Calculated properties

Be3C2Ge (P63/mmc)
functional: GGA-PBEsol
unit cell volume: 103.5 Å³
number of formula units Z: 2

Mg$_2$CdTe$_3$ (Cc, #9)
functional: r²SCAN
unit cell volume: 822.0 Å³
number of atoms in the cell: 24

Ta$_4$ReWMnV (Pmm2, #25)
functional: HSE
volume of the unit cell: 376.9 Å³
number of formula units Z: 3

Sr$_3$Cu$_2$Sc$_2$O$_5$S$_2$ (I4/mmm, #139)
functional: r²SCAN
conventional cell volume: 428.7 Å³
number of atoms in the cell: 28
volume per atom: 15.31 Å³

Ti$_3$NbAl$_4$ (Pm, #6)
functional: MACE-MPA-0 (machine-learned potential)
volume of the unit cell (8 atoms): 129.5 Å³

Mo2CuAl5 (P4/mmm)
functional: PET-MAD-S 1.6 (machine-learned potential)
unit cell volume (Z = 1): 115.9 Å³

Rb$_2$LiIrI$_2$Br$_4$ (C2/m, #12)
functional: PET-OMAD-S (machine-learned potential)
cell volume (Z = 2): 644.2 Å³

Cr$_3$PbP (P$\bar{4}$2$_1$m, #113)
functional: GGA-PBEsol
remark: doubtful
conventional cell volume (Z = 2): 152.2 Å³